Calculated properties

Cs$_2$AgRhCl$_6$ (cesium silver rhodium chloride) (Fm-3m, #225) was studied in HSEsol, where its average volume per atom equals 25.5 Å^3/atom.